We ran r2SCAN meta-GGA on Sr2In2O5 (C2/m, no. 12) and found that its electric field gradient Vzz at Sr is -3.13 ×10²¹ V/m², its EFG asymmetry parameter η at the Sr site is 0.40, its modulus of the strontium nuclear quadrupole coupling e²Qq/h is 23.1 MHz, its highest pure quadrupole resonance frequency of strontium is 3.80 MHz, its electric field gradient Vzz at In is 7.30 ×10²¹ V/m² and its EFG asymmetry parameter η at the In site is 0.03.
When ScTl2InCl6 (R3, no. 146) (+1.5% uniaxial strain parallel to [1-100]) is calculated with DFT (PBEsol), the energy relative to the unstrained structure is 0.185 meV atom⁻¹ and the uniaxial stress (tension positive) is 0.132 GPa.
We ran r2SCAN meta-GGA on Ba2Pt3CuZn4 (P-4m2, no. 115) and found that its N(EF) is 0.36 per eV per atom.
When Pd3Pt4In (I4/mmm, no. 139) is calculated with r2SCAN meta-GGA, the average atomic basin volume of palladium from Bader analysis is 14.4 Å^3, the average atomic basin volume of platinum from Bader analysis is 17.1 Å^3 and the average atomic basin volume of indium from Bader analysis is 13.0 Å^3.